Computed values

sodium lanthanum bismuth oxide NaLa₂BiO₆ (P2₁/c)
functional: r2SCAN
total spin moment: 0.00 μB/formula unit